Al6Rh4Y [P-6m2, hexagonal] by r²SCAN, for the best-conducting or the mean polarisation => lowest plasmon energy ħω_p (highest-conductivity or averaged polarization) 17.59 eV
GaBP2 [P3m1] by LDA => lowest q = 0 optical phonon frequency ν_opt (minus sign if imaginary) 118.8 cm⁻¹
La2LiMg3 [P6_3/mmc, hexagonal] by PBEsol with the coupling to phonons => electronic specific heat coefficient γ 32.43 mJ/(mol K²)
IK [P6_3/mmc, hexagonal] by r²SCAN+rVV10 => hole self-trapping energy 0.62 eV, hole polaron level above the VBM 2.13 eV, activation energy for hole hopping 0.18 eV
LaRbS2 [R-3m, rhombohedral], constrained to the KLaS2 lattice by PBEsol => calculated lowest direct band-gap energy E_dir 2.616 eV
V2OsSi [F-43m] by r2SCAN => ω_max(Γ) without LO-TO splitting 339 cm⁻¹, lowest optic-mode frequency ω_opt,min 211 cm⁻¹, root mean square phonon frequency ω_rms 238 cm⁻¹
Ba4Bi3 [I-43d, cubic], (100) surface, alternative slab cut by PBE => surface formation energy 0.47 J/m²
body-centered cubic Mo, (001)-plane biaxial strain: -1.6% by PBEsol => basal-plane ρλ 5.715 10⁻¹⁶ Ω m², ρλ figure of merit for c-axis transport 5.636 10⁻¹⁶ Ω m², elastic strain energy 14.94 meV/atom, average of the two in-plane principal stresses (tension taken as positive) -9.628 GPa